Calculated properties

| Crystal | Symmetry | System | Method | Remark | Result | experiment |
|---|---|---|---|---|---|---|
| Ag2NaInBr4 | P2/m | - | PBEsol | - | wavenumber of the lowest-lying optical phonon at the Brillouin zone centre (negative if imaginary) 23.11 cm⁻¹; average high-frequency dielectric constant 5.797; directionally averaged long-wavelength refractive index 2.408 | - |
| strontium digermanide | R-3m | - | r2SCAN | - | computed band-gap energy 0.00 eV | - |
| MgGa2Te4 | I-4 | holes | r2SCAN + SOC | - | Seebeck coefficient α for a doping density of 1e+18/cm³ at room temperature 512 μV K⁻¹; Seebeck coefficient α for a doping density of 1e+19/cm³ at room temperature 316 μV K⁻¹; Seebeck coefficient α for a doping density of 1e+20/cm³ at room temperature 138 μV K⁻¹; Seebeck coefficient α for a doping density of 1e+21/cm³ at room temperature 41 μV K⁻¹ | - |
| ScHf2Ti6N9 | P-31m | - | r2SCAN | - | bulk modulus 273 GPa | - |
| Cs4SrMg3F12 | R-3m | - | HSE06 | - | computed band-gap energy 8.96 eV | - |
| Ag2WO4 | Pnnm | - | HSE06 | - | computed band-gap energy 3.33 eV | Ag2WO4 (β): optical gap = 2.93 eV (powder, UV-vis diffuse reflectance) |
| Fm-3m YB12(100) on P21/c Ca3WO6(010) | - | - | r2SCAN+rVV10 | this method failed a lab check: work of separation | work of separation per unit area 1.97 J m⁻² | - |
| CsCl-type YbRu | - | - | r2SCAN | - | optical reflectivity R at 450 nm 39 %; optical reflectivity R at 550 nm 56 %; optical reflectivity R at 633 nm 60 %; optical reflectivity R at 650 nm 61 % | - |
| In2Ga | C2/m | - | PBEsol | - | wavenumber of the lowest-lying optical phonon at the Brillouin zone centre (negative if imaginary) 19.59 cm⁻¹ | - |
| In2AlNSb2 | P3m1 | - | PBEsol | - | wavenumber of the lowest-lying optical phonon at the Brillouin zone centre (negative if imaginary) 27.54 cm⁻¹; phonon-induced electrical resistivity parallel to the basal plane at room temperature 90.08 μΩ·cm; 300 K lattice-scattering resistivity along c 180.8 μΩ·cm; e-ph coupling constant 0.465; average distance an electron travels between collisions at room temperature 5.077 nm | - |
| α-tin(II) telluride | - | electrons | HSE06 + SOC | - | Seebeck coefficient α for a doping density of 1e+20/cm³ at room temperature -72 μV K⁻¹; Seebeck coefficient α for a doping density of 1e+21/cm³ at room temperature -49 μV K⁻¹ | - |
| a-Si26.6Al5.5Na4.4O63.6 | - | - | r2SCAN+rVV10 | a learned potential made the glass; the cells have voids | mass density ρ_m 2.24 g/cc | - |